Calculated properties

Formula  Symmetry  Case  Method  Result
tr3-CaSi2  -  -  r2SCAN  daylight transmission at 10 nm thickness 31 %; spectral width of the hyperbolic regime 0.06 eV; mean ε2 over 800–2500 nm (interband only, no Drude term) 2.1
Hf2Ir5Ga  Pbam, #55  -  r2SCAN  density of states at the Fermi energy 0.47 per eV per atom
Sc4TeS5  C2/m, #12  -  r2SCAN  magnetic moment 0.00 μ_B/atom
Cd2Ge3O8  C2/m, #12  uniaxially strained by -2.4% along [100]  PBEsol  atomic volume 11.3 Å3/atom
K2Cd(TeO3)2  R-3m, #166  -  r2SCAN  effective hole mass parallel to the ab plane 7.1 m_0; c-axis hole effective mass 24 m_0
WHf2S2Se4  C2, #5  -  rVV10  lowest optical phonon frequency at Γ (imaginary shown as negative) 60.76 cm⁻¹
Sc2NiAu  P4/mmm  -  r2SCAN  ε1 at 633 nm -0.63; imaginary part of the relative permittivity at 633 nm 6.4
CaIn2SnBi2  Pmc21  -  r²SCAN+rVV10  mean atoms-in-molecules (AIM) charge on Ca 1.35 e; mean atoms-in-molecules (AIM) charge on In 0.13 e; mean atoms-in-molecules (AIM) charge on Sn -0.49 e; mean atoms-in-molecules (AIM) charge on Bi -0.56 e